Formula & Symmetry & Functional & Result \\
\hline
NpBa$_3$O$_6$ & C2/m & r2SCAN+U & mean atoms-in-molecules (AIM) basin volume for Ba 24.8 Å^3; mean atoms-in-molecules (AIM) basin volume for Np 13.9 Å^3; mean atoms-in-molecules (AIM) basin volume for O 15.9 Å^3 \\
K$_2$B$_{10}$O$_{14}$(OH)$_4$·H$_2$O & P-1 & r2SCAN & mean atoms-in-molecules (AIM) basin volume for K 21.2 Å^3; mean atoms-in-molecules (AIM) basin volume for H 1.7 Å^3; mean atoms-in-molecules (AIM) basin volume for B 1.4 Å^3; mean atoms-in-molecules (AIM) basin volume for O 16.5 Å^3 \\
SnInMg$_4$ & P4/mmm & r2SCAN & mean atoms-in-molecules (AIM) basin volume for Mg 8.9 Å^3; mean atoms-in-molecules (AIM) basin volume for In 59.8 Å^3; mean atoms-in-molecules (AIM) basin volume for Sn 60.1 Å^3 \\
Ga$_4$Pt$_3$NiSr$_2$ & P-4m2 & r2SCAN & mean atoms-in-molecules (AIM) basin volume for Sr 17.7 Å^3; mean atoms-in-molecules (AIM) basin volume for Ni 16.6 Å^3; mean atoms-in-molecules (AIM) basin volume for Pt 26.5 Å^3; mean atoms-in-molecules (AIM) basin volume for Ga 15.4 Å^3 \\
Cd2TeS & P3m1 & r2SCAN+rVV10 & mean atoms-in-molecules (AIM) basin volume for Cd 22.5 Å^3; mean atoms-in-molecules (AIM) basin volume for Te 41.5 Å^3; mean atoms-in-molecules (AIM) basin volume for S 31.9 Å^3 \\
CdCaSrBr$_6$ & P-31c & r2SCAN+rVV10 & mean atoms-in-molecules (AIM) basin volume for Sr 19.9 Å^3; mean atoms-in-molecules (AIM) basin volume for Ca 13.6 Å^3; mean atoms-in-molecules (AIM) basin volume for Cd 16.9 Å^3; mean atoms-in-molecules (AIM) basin volume for Br 40.2 Å^3 \\
Ba5Rh2Ag & I4/mcm & r2SCAN & mean atoms-in-molecules (AIM) basin volume for Ba 33.3 Å^3; mean atoms-in-molecules (AIM) basin volume for Rh 34.2 Å^3; mean atoms-in-molecules (AIM) basin volume for Ag 48.1 Å^3 \\
VMn$_2$Tl$_3$Te$_6$ & C2/m & r2SCAN+rVV10 & mean atoms-in-molecules (AIM) basin volume for Tl 29.3 Å^3; mean atoms-in-molecules (AIM) basin volume for Mn 13.4 Å^3; mean atoms-in-molecules (AIM) basin volume for V 12.8 Å^3; mean atoms-in-molecules (AIM) basin volume for Te 35.1 Å^3 \\
Ir2CuAl8 & Immm & r2SCAN & mean atoms-in-molecules (AIM) basin volume for Ir 37.5 Å^3; mean atoms-in-molecules (AIM) basin volume for Cu 15.7 Å^3; mean atoms-in-molecules (AIM) basin volume for Al 9.2 Å^3 \\
Fe$_3$MnNb$_2$ & R-3m & r2SCAN & mean atoms-in-molecules (AIM) basin volume for Nb 15.2 Å^3; mean atoms-in-molecules (AIM) basin volume for Mn 12.6 Å^3; mean atoms-in-molecules (AIM) basin volume for Fe 13.1 Å^3 \\
CeLi$_2$F$_6$ & P-31m & r2SCAN & mean atoms-in-molecules (AIM) basin volume for Li 2.8 Å^3; mean atoms-in-molecules (AIM) basin volume for Ce 15.5 Å^3; mean atoms-in-molecules (AIM) basin volume for F 14.3 Å^3 \\
Cu$_3$AsS$_3$ & C2/c & r2SCAN & mean atoms-in-molecules (AIM) basin volume for Cu 13.5 Å^3; mean atoms-in-molecules (AIM) basin volume for As 18.0 Å^3; mean atoms-in-molecules (AIM) basin volume for S 21.7 Å^3 \\
MgRh3B & P63/mmc & r2SCAN & mean atoms-in-molecules (AIM) basin volume for Mg 5.5 Å^3; mean atoms-in-molecules (AIM) basin volume for Rh 18.4 Å^3; mean atoms-in-molecules (AIM) basin volume for B 5.5 Å^3 \\
C15H19AuClN3O & P21 & r2SCAN+rVV10 & mean atoms-in-molecules (AIM) basin volume for N 12.4 Å^3; mean atoms-in-molecules (AIM) basin volume for H 6.6 Å^3; mean atoms-in-molecules (AIM) basin volume for Au 33.5 Å^3; mean atoms-in-molecules (AIM) basin volume for C 9.6 Å^3; mean atoms-in-molecules (AIM) basin volume for O 18.9 Å^3; mean atoms-in-molecules (AIM) basin volume for Cl 31.4 Å^3 \\
LaCeO2Cl2 & P4mm & r2SCAN+U & mean atoms-in-molecules (AIM) basin volume for La 18.9 Å^3; mean atoms-in-molecules (AIM) basin volume for Ce 18.5 Å^3; mean atoms-in-molecules (AIM) basin volume for O 12.8 Å^3; mean atoms-in-molecules (AIM) basin volume for Cl 26.7 Å^3 \\
In$_2$Sc$_3$Te$_6$ & C2/m & r2SCAN+rVV10 & mean atoms-in-molecules (AIM) basin volume for Sc 12.0 Å^3; mean atoms-in-molecules (AIM) basin volume for In 25.0 Å^3; mean atoms-in-molecules (AIM) basin volume for Te 41.9 Å^3 \\